Computed values

formula & space group & theory & calculated total gap width in the non-metallic spin channel [eV] \\
\hline
monoclinic Na$_{3}$Ce$_{2}$Cl$_{8}$ & C2/m & r2SCAN+U & 5.62 \\
Li4Cu3O6 & Cm & r2SCAN & 1.11 \\
trigonal LaMgIrO$_{6}$ & P312 & r2SCAN & 0.83 \\
triclinic RbMnP$_{2}$Se$_{7}$ & P1 & r2SCAN+rVV10 & 1.46 \\